[r2SCAN+rVV10] (C12H10O4N2)Cl2 (space group C2): Pugh ratio (K/G) = 2.81, longitudinal acoustic velocity = 4.16 km s⁻¹, v_t = 2.04 km s⁻¹, Debye-averaged speed of sound = 2.29 km s⁻¹, Θ_D = 311 K, κ_ph,min = 0.95 W/mK
[r2SCAN+U] vanadium oxide VO2 (space group Pca21): Pugh ratio (K/G) = 2.25, longitudinal acoustic velocity = 8.90 km s⁻¹, v_t = 4.70 km s⁻¹, Debye-averaged speed of sound = 5.26 km s⁻¹, Θ_D = 732 K, κ_ph,min = 2.2 W/mK [experimental value: VO2 (semiconducting (low-temperature), P21/c): Debye temperature = 750 K (150 to 300 K, calorimetric, heat capacity)]
[r2SCAN] titanium silicide Ti5Si4 (space group P41212) (remark: metallic, and in good metals electrons carry most of the heat): Pugh ratio (K/G) = 1.48, longitudinal acoustic velocity = 8.16 km s⁻¹, v_t = 4.87 km s⁻¹, Debye-averaged speed of sound = 5.39 km s⁻¹, Θ_D = 649 K, κ_ph,min = 1.6 W/mK
[r2SCAN] platinum gallium oxide Pt2Ga2O7 (space group Fd-3m): Pugh ratio (K/G) = 2.21, longitudinal acoustic velocity = 6.18 km s⁻¹, v_t = 3.28 km s⁻¹, Debye-averaged speed of sound = 3.67 km s⁻¹, Θ_D = 502 K, κ_ph,min = 1.5 W/mK